| Crystal | Space group | System | Method | Result |
|---|---|---|---|---|
| NiPdSi$_{2}$ | Pmc2$_{1}$, No. 26 | - | r²SCAN | states at the Fermi level 0.25 per eV per atom |
| Ag$_{2}$RaS$_{4}$Si | I222, No. 23 | +1.2% [010]/[001] shear strain | r²SCAN | hole mass (harmonic mean over directions) 0.477 m_e; energy relative to the unstrained cell 0.112 meV/atom; shear stress 0.145 GPa |